Crystal & Symmetry & Method & Calculated smallest direct gap from G0W0 with spin-orbit coupling [eV] & Calculated ΔE$_{g}$ (direct minus fundamental, SOC-corrected G0W0) [eV] \\
\hline
MgCa$_{3}$B$_{8}$O$_{16}$ & P2$_{1}$ & G₀W₀@r2SCAN & 9.18 & 0.00 \\
BeSiN$_{2}$ & Pna2$_{1}$ & G₀W₀@r2SCAN & 7.75 & 0.18 \\